Simulation summary

1. cubic ordered Cd0.875Zn0.125Te (space group F-43m): r²SCAN conduction band edge slope dE_c/dT at 300 K with fixed lattice parameters -0.12 meV/K, conduction band edge shift due to zero-point motion in a fixed cell -16 meV, CB edge energy shift ΔE_c at 300 K excluding lattice expansion -46 meV
2. monoclinic SnZnSbP (space group Cc): r²SCAN temperature coefficient of the valence band edge at 300 K (fixed lattice) 0.07 meV/K, ZPR_v at fixed lattice constants 12 meV, electron–phonon renormalisation of the valence band maximum at 300 K with fixed lattice parameters 28 meV